DFT results

## Cd<sub>3</sub>GaSb<sub>3</sub> (space group P2<sub>1</sub>/c)
PET-MAD, harmonic, on a structure that the potential relaxed and DFT didn't results
ω<sub>upper</sub>/ω<sub>lower</sub> of the lowest phonon gap (MLIP, 1 if none): 1.04
ZPE (MLIP): 19.3 meV/atom
MLIP vibrational entropy S<sub>vib</sub> at 298 K: 329.7 J/(mol K)

## HgFe<sub>2</sub>NbO<sub>6</sub> (space group P-1)
PET-OMat, harmonic (on a structure that the potential relaxed and DFT didn't) results
ω<sub>upper</sub>/ω<sub>lower</sub> of the lowest phonon gap (MLIP, 1 if none): 1.05
ZPE (MLIP): 60.5 meV/atom
MLIP vibrational entropy S<sub>vib</sub> at 298 K: 229 J/(mol K)
MLIP harmonic C<sub>V</sub>(298 K): 198 J/(mol K)

## BaFeSi<sub>2</sub>O<sub>6</sub> (space group C2/c), element: Fe
PET-OMat, harmonic, on a structure that the potential relaxed and DFT didn't results
ω<sub>upper</sub>/ω<sub>lower</sub> of the lowest phonon gap (MLIP, 1 if none): 1.08
ZPE (MLIP): 77.3 meV/atom
MLIP vibrational entropy S<sub>vib</sub> at 298 K: 193 J/(mol K)
iron phonon band centre from a machine-learned interatomic potential: 174 cm-1
force constant averaged over Fe atoms (ML potential): 121 N/m

## Cs<sub>4</sub>KLiFe<sub>2</sub>F<sub>12</sub> (space group R-3m), element: Fe
PET-OMat, harmonic (on a structure that the potential relaxed and DFT didn't) results
ω<sub>upper</sub>/ω<sub>lower</sub> of the lowest phonon gap (MLIP, 1 if none): 1.09
ZPE (MLIP): 37.2 meV/atom
MLIP vibrational entropy S<sub>vib</sub> at 298 K: 698 J/(mol K)
MLIP harmonic C<sub>V</sub>(298 K): 448 J/(mol K)
iron phonon band centre from a machine-learned interatomic potential: 270 cm-1
one-dimensional root-mean-square displacement of iron at 298 K (MLIP): 0.110 Å

## Tl5Zn2F13 (space group Cmmm)
PET-MAD, harmonic, on a structure that the potential relaxed and DFT didn't results
ω<sub>upper</sub>/ω<sub>lower</sub> of the lowest phonon gap (MLIP, 1 if none): 1
ZPE (MLIP): 35.3 meV/atom
MLIP vibrational entropy S<sub>vib</sub> at 298 K: 678 J/(mol K)

## TlCaI3 (space group R3c)
a learned potential, harmonic, on a structure that the potential relaxed and DFT didn't results
ω<sub>upper</sub>/ω<sub>lower</sub> of the lowest phonon gap (MLIP, 1 if none): 1.47
ZPE (MLIP): 14.6 meV/atom
MLIP vibrational entropy S<sub>vib</sub> at 298 K: 279.0 J/(mol K)

## Li<sub>2</sub>Lu<sub>2</sub>Cu<sub>2</sub>P<sub>3</sub> (space group P-3m1)
a learned potential, harmonic, on a structure that the potential relaxed and DFT didn't results
ω<sub>upper</sub>/ω<sub>lower</sub> of the lowest phonon gap (MLIP, 1 if none): 1.23
ZPE (MLIP): 43.8 meV/atom
MLIP vibrational entropy S<sub>vib</sub> at 298 K: 249.3 J/(mol K)

## LiBH<sub>4</sub> (space group Cc)
a learned potential, harmonic, on a structure that the potential relaxed and DFT didn't results
ω<sub>upper</sub>/ω<sub>lower</sub> of the lowest phonon gap (MLIP, 1 if none): 2.24
ZPE (MLIP): 190.2 meV/atom
MLIP vibrational entropy S<sub>vib</sub> at 298 K: 68.4 J/(mol K)
measured: LiBH4 (orthorhombic, Pnma): standard entropy 76 J/(mol K)

## KAg2P4 (space group I4/mmm), element: K
a learned potential, harmonic, on a structure that the potential relaxed and DFT didn't results
ω<sub>upper</sub>/ω<sub>lower</sub> of the lowest phonon gap (MLIP, 1 if none): 1.09
ZPE (MLIP): 37.6 meV/atom
MLIP vibrational entropy S<sub>vib</sub> at 298 K: 239.4 J/(mol K)
potassium phonon band centre from a machine-learned interatomic potential: 90 cm-1
one-dimensional root-mean-square displacement of potassium at 298 K (MLIP): 0.171 Å

## Ba<sub>3</sub>Cu<sub>2</sub>Cd<sub>4</sub>Ge<sub>6</sub> (space group I4/mmm)
PET-MAD, harmonic (on a structure that the potential relaxed and DFT didn't) results
ω<sub>upper</sub>/ω<sub>lower</sub> of the lowest phonon gap (MLIP, 1 if none): 1.07
ZPE (MLIP): 19.8 meV/atom
MLIP vibrational entropy S<sub>vib</sub> at 298 K: 663 J/(mol K)
MLIP harmonic C<sub>V</sub>(298 K): 364 J/(mol K)

## NH<sub>4</sub>OF<sub>5</sub> (space group C2)
a learned potential, harmonic, on a structure that the potential relaxed and DFT didn't results
ω<sub>upper</sub>/ω<sub>lower</sub> of the lowest phonon gap (MLIP, 1 if none): 1.13
ZPE (MLIP): 147.3 meV/atom
MLIP vibrational entropy S<sub>vib</sub> at 298 K: 257 J/(mol K)

## ZrVF<sub>6</sub> (space group Fm-3m)
PET-OMat, harmonic (on a structure that the potential relaxed and DFT didn't) results
ω<sub>upper</sub>/ω<sub>lower</sub> of the lowest phonon gap (MLIP, 1 if none): 1.07
ZPE (MLIP): 49.3 meV/atom
MLIP vibrational entropy S<sub>vib</sub> at 298 K: 212.0 J/(mol K)
MLIP harmonic C<sub>V</sub>(298 K): 168.8 J/(mol K)

## Na3PO2S2 (space group Cm)
a learned potential, harmonic, on a structure that the potential relaxed and DFT didn't results
ω<sub>upper</sub>/ω<sub>lower</sub> of the lowest phonon gap (MLIP, 1 if none): 1.19
ZPE (MLIP): 57.7 meV/atom
MLIP vibrational entropy S<sub>vib</sub> at 298 K: 205.6 J/(mol K)

## GdIrH<sub>2</sub> (space group Cmcm), element: H
a learned potential, harmonic, on a structure that the potential relaxed and DFT didn't results
ω<sub>upper</sub>/ω<sub>lower</sub> of the lowest phonon gap (MLIP, 1 if none): 4.94
ZPE (MLIP): 124.4 meV/atom
MLIP vibrational entropy S<sub>vib</sub> at 298 K: 86.8 J/(mol K)
hydrogen phonon band centre from a machine-learned interatomic potential: 1225 cm-1
one-dimensional root-mean-square displacement of hydrogen at 298 K (MLIP): 0.138 Å

## CsCuSe (space group Cmcm), element: Cs
PET-MAD, harmonic (on a structure that the potential relaxed and DFT didn't) results
ω<sub>upper</sub>/ω<sub>lower</sub> of the lowest phonon gap (MLIP, 1 if none): 1.67
ZPE (MLIP): 19.7 meV/atom
MLIP vibrational entropy S<sub>vib</sub> at 298 K: 146.4 J/(mol K)
MLIP harmonic C<sub>V</sub>(298 K): 72.3 J/(mol K)
cesium phonon band centre from a machine-learned interatomic potential: 55 cm-1
one-dimensional root-mean-square displacement of cesium at 298 K (MLIP): 0.179 Å

## Mg<sub>2</sub>ZrBr<sub>6</sub> (space group P3m1)
a learned potential, harmonic, on a structure that the potential relaxed and DFT didn't results
ω<sub>upper</sub>/ω<sub>lower</sub> of the lowest phonon gap (MLIP, 1 if none): 1.15
ZPE (MLIP): 29.4 meV/atom
MLIP vibrational entropy S<sub>vib</sub> at 298 K: 320.4 J/(mol K)